Calculations on intermetallic PdAu7 in Fm-3m with EAM (force field) yield a unit cell volume (32 atoms) of 534.0 Å³.